At the PET-MAD-S 1.6+D3(BJ) (machine-learned potential) level, Ba<sub>4</sub>Ge<sub>3</sub>O<sub>10</sub> in #139 (+1.5% [110] uniaxial strain, lateral dimensions fixed) (remark: without LO-TO splitting) shows a highest phonon wavenumber at q = 0 (without LO–TO splitting) of 613 1/cm.

According to PBEsol, GaZn<sub>5</sub> in #187 has a heat of formation of 0.04 eV per atom.

According to PBE, NaCl-type strontia has a heat of formation of -2.72 eV per atom. As measured, it has a formation enthalpy of -592 kJ/mol (NaCl type, 298 K).

At the r²SCAN+U+rVV10 level, RbTiSn2Cl8 in P-1 shows a NN Ti–Cl separation of 2.36 angstrom, a NN Sn–Cl separation of 2.62 angstrom and a NN Rb–Cl separation of 3.32 angstrom.

At the r²SCAN level, titanium arsenide in #194 shows a phonon-limited basal-plane resistivity at room temperature of 33.53 μΩ cm, a c-axis ρ<sub>e</sub>-ph at room temperature of 46.32 μΩ cm, a dimensionless electron–phonon coupling λ<sub>el</sub>-ph of 0.191 and an electronic MFP λ<sub>e</sub> (T = 300 K) of 6.684 nm.

At the r²SCAN+U level, GaAlCr<sub>2</sub>O<sub>6</sub> in #146 (calculated at 600 K) shows a phonon frequency below which 50% of the heat is carried of 95 1/cm and a phonon frequency below which 90% of the heat is carried of 277 1/cm.

According to r²SCAN+U, Ni<sub>2</sub>InSbO<sub>6</sub> in #146 has a calculated minimum direct energy gap of 2.08 eV.

According to r²SCAN with HSE06 band edges, the point defect S<sub>Bi</sub> in Bi<sub>3</sub>In<sub>5</sub>S<sub>12</sub> in #12 (most favourable growth environment for this defect, position 4i, (x, y, z) = (0.32, 0, 0.77)) has a formation energy (charge +1, Fermi level at VBM) of -0.05 eV and a formation energy (charge -1, Fermi level at VBM) of 2.48 eV.

At the r²SCAN level, Co<sub>3</sub>Rh<sub>5</sub> in #166 shows a heat of formation of 0.04 eV per atom.

According to r²SCAN, alpha-Y<sub>2</sub>NCl<sub>3</sub> (calculated at 300 K) has an intragrain lattice thermal conductivity along a for a grain size of 100 nm of 0.99 W/(m·K), a b-axis lattice thermal conductivity of a single 100 nm grain of 1.1 W/(m·K) and a c-axis κ<sub>ph</sub> within one 100 nm crystallite of 2.5 W/(m·K).

According to r²SCAN, YPd<sub>15</sub>Sb<sub>4</sub> in #123 has a NN Pd–Sb separation of 2.79 angstrom, a nearest-neighbour spacing d(Pd–Pd) of 2.81 angstrom and a NN Y–Pd separation of 2.87 angstrom.

According to r²SCAN+rVV10, SrPbS<sub>2</sub> in #123 has a basal-plane hole effective mass of 0.17 m_e and a hole effective mass along [001] of 0.20 m_e.

According to r²SCAN+U, Ba<sub>2</sub>ZnFeO<sub>6</sub> in #225 has a modulus of elasticity in shear of 54.3 GPa, a Young modulus of 142 GPa, a Poisson coefficient of 0.31, a mass per unit volume of 6.46 g cm⁻³, a bulk modulus of 125 GPa and a universal anisotropy index (5G_V/G<sub>R</sub> + K<sub>V</sub>/K<sub>R</sub> − 6) of 0.73.

According to r²SCAN, ScRh<sub>6</sub>Sb<sub>4</sub> in #187 has a N(E<sub>F</sub>) including spin-orbit coupling of 0.55 per eV per atom.

According to r²SCAN, CaScIr in P4/nmm has an atomic volume of 23.3 Å^3/atom.

At the r²SCAN+rVV10 with HSE06 band edges level, cubic ZnS(110) grown on cubic Gd<sub>2</sub>O<sub>3</sub>(110) (remark: 4f levels left out) shows a valence band lineup (ZnS measured from Gd<sub>2</sub>O<sub>3</sub>) of 1.58 eV and a conduction band lineup (ZnS measured from Gd<sub>2</sub>O<sub>3</sub>) of -0.41 eV.

At the HSE06+D3 level, RbBrCl2 in P63/mmc shows a net spin moment of 0.00 μB per atom.

At the r²SCAN level, CoB in I41/amd (+0.5% biaxial strain in the (001) plane) shows an a-axis length of 2.944 angstrom, a lattice parameter c of 14.19 angstrom, a mass per unit volume of 7.532 g cm⁻³, a ⟨d<sub>NN</sub>⟩ of 1.918 angstrom, a minimum first-shell coordination distance d<sub>min</sub> of B of 1.803 angstrom and a longest center-to-vertex distance in the B coordination polyhedron of 1.803 angstrom. When unstrained CoB (Pnma) is measured, the density is 7.25 g/cm³ (291 K).

According to r²SCAN, LiMg<sub>3</sub>Ga<sub>8</sub> in #156 has a mass per unit volume of 4.84 g cm⁻³, a formation energy with respect to competing phases of 109 meV per atom, a cohesive energy of 2.53 eV per atom and a DOS at the Fermi level of 0.36 per eV per atom.

According to r²SCAN, Sc<sub>4</sub>Ni<sub>2</sub>PdAg in #166 has an atomic volume of 17.3 Å^3/atom.

At the r²SCAN + SOC level, KNiPS<sub>4</sub> in #136 shows a VB spin splitting of 0.00 meV, an α (VB spin splitting) of 0.00 eV Å, a conduction-electron spin splitting of 0.00 meV and a CB spin-splitting coefficient α of 0.00 eV Å.

According to r²SCAN, La<sub>3</sub>Sc<sub>5</sub>O<sub>12</sub> in #230 has a high-frequency edge of the phonon DOS of 715 1/cm, a phonon band center of 327 1/cm, a Debye temperature from the mean phonon frequency of 627 K, a maximum phonon gap of 46 1/cm, a ZPVE of 60.8 meV per atom and a specific heat at constant volume at 298 K of 0.477 kJ/(kg K).

At the r²SCAN+rVV10 with HSE06 band edges level, Te vacancy in Bi6SiTe10 in R-3m (site 6c at 0 0 0.18, in the growth that favours it most) (remark: further charges may be stable; By its imaginary polar vibration the perfect crystal would distort at 0 K, and these numbers are for the undistorted form) shows a formation energy (charge +2, Fermi level at VBM) of 0.94 eV, a formation energy (charge +1, Fermi level at VBM) of 1.12 eV, a formation energy (charge 0, Fermi level at VBM) of 1.33 eV and a formation energy (charge -2, Fermi level at VBM) of 2.82 eV.

According to r²SCAN with HSE06 band edges, the point defect F<sub>O</sub> in Li<sub>2</sub>Mg<sub>2</sub>(SO<sub>4</sub>)<sub>3</sub> in #60 (8d (0.06, 0.45, 0.64), at the defect's most favourable chemical potentials) has an energy of defect formation with the Fermi level at the gap centre of 1.11 eV.

According to r²SCAN, Sc4C2Bi in R-3m has a principal EFG component V<sub>zz</sub> at the C site of 0.59 ×10²¹ V/m², a carbon electric field gradient (EFG) asymmetry parameter of 0.00, a principal EFG component V<sub>zz</sub> at the Bi site of -80.4 ×10²¹ V/m², a bismuth electric field gradient (EFG) asymmetry parameter of 0.00, an unsigned quadrupole coupling constant (QCC) of Bi of 820 MHz and a highest ν<sub>NQR</sub>(Bi) of 137 MHz.

According to HSE06+D3, GaCl<sub>2</sub>Br in #12 (under 3 GPa pressure) (remark: without LO-TO splitting) has a highest phonon wavenumber at q = 0 (without LO–TO splitting) of 446 1/cm.

At the r²SCAN level, a (101) slab of ScBC in #63 shows an E<sub>surf</sub> of 1.35 J/m^2.

According to r²SCANh, sodium orthoantimonate in #13 has a net spin moment of 0.00 μB per atom.

At the PET-OMat-S (machine-learned potential) level, CaBi in #194 (biaxially strained by +1.6% in the (0001) plane, cell otherwise fixed) shows a ΔE vs. the undeformed cell of 4.707 meV per atom and a mean in-plane normal stress in the tension-positive convention of 1.268 GPa.

According to r²SCAN, Sc<sub>3</sub>Ga<sub>4</sub>Ge<sub>2</sub> in #189 has a principal EFG component V<sub>zz</sub> at the Sc site of 0.40 ×10²¹ V/m², a scandium electric field gradient (EFG) asymmetry parameter of 0.18, an unsigned quadrupole coupling constant (QCC) of Sc of 2.14 MHz, a highest ν<sub>NQR</sub>(Sc) of 0.457 MHz, a principal EFG component V<sub>zz</sub> at the Ge site of -8.72 ×10²¹ V/m² and a germanium electric field gradient (EFG) asymmetry parameter of 0.00.

According to HSE06, HgThTe2 in Fm-3m has a calculated minimum direct energy gap of 0.67 eV.

At the r²SCAN level, Hf<sub>4</sub>CoNi in #97 shows an occupation n_5d per Hf atom of 3.1, a normalized first moment of the occupied Hf 5d projected density of states about E<sub>F</sub> of -1.87 eV, an occupation n_3d per Co atom of 7.9, a normalized first moment of the occupied Co 3d projected density of states about E<sub>F</sub> of -2.11 eV, an occupation n_3d per Ni atom of 8.8 and a normalized first moment of the occupied Ni 3d projected density of states about E<sub>F</sub> of -2.59 eV.